First-principles data

Ag1 Ba1 Cl5 Cs2 in Cmc2₁ | r²SCAN+rVV10 | electron effective mass along the a axis: 0.37 mₑ | electron effective mass along [001]: 0.54 mₑ | me*[010]: 0.65 mₑ
La1 O9 Sb3 in Cmcm | r²SCAN | electron effective mass along the a axis: 0.35 mₑ | me*[010]: 0.38 mₑ | electron effective mass along [001]: 0.40 mₑ
brannerite-type magnesium metavanadate in C2/m | r²SCAN | me*[010]: 1.8 mₑ | electron effective mass at 6° from the normal to the bc plane: 5.0 mₑ | electron m* at 6° relative to the c axis: 17 mₑ
Mn2 O7 Si2 in C2/m | r²SCAN+U | electron effective mass me* at 8° to [101̄]: 8.5 mₑ | conduction-band effective mass normal to that direction: 1.0 mₑ
hafnium triselenide in Cmcm | r²SCAN+rVV10 | electron effective mass along the a axis: 0.13 mₑ | me*[010]: 2.0 mₑ | electron effective mass along [001]: 4.2 mₑ
Cd1 Se1 Te1 Zn1 in R3m | r²SCAN+rVV10 | electron effective mass in the ab plane: 0.097 mₑ | electron effective mass along [001]: 0.14 mₑ
Ca1 Cd1 P2 Rb2 in Ibam | r²SCAN+rVV10 | electron effective mass along [001]: 0.21 mₑ | me*[010]: 0.25 mₑ | electron effective mass along the a axis: 0.27 mₑ
vanadium tetrafluoride in C2/c | r²SCAN+U+rVV10 | electron effective mass along [001]: 5.1 mₑ
F6 Sr2 Zn1 in P2₁/c | r²SCAN | electron effective mass me* at 12° to [101̄]: 0.54 mₑ | electron effective mass me* at 21° to [101]: 0.55 mₑ | me*[010]: 0.56 mₑ
Ag2 Fe2 Mn1 O12 P3 in C2/c | r²SCAN+U | me*[010]: 5.6 mₑ | electron effective mass along [001]: 20 mₑ
gadolinium pyrogermanate in P1̄ | r²SCAN | electron effective mass me* at 17° to [11̄0]: 0.51 mₑ | electron effective mass me* at 12° to [011]: 0.55 mₑ | electron effective mass me* at 26° to [111̄]: 0.56 mₑ
Na1 O6 V1 W1 in Cm | r²SCAN | me*[010]: 3.6 mₑ | me* at 5° from a: 33 mₑ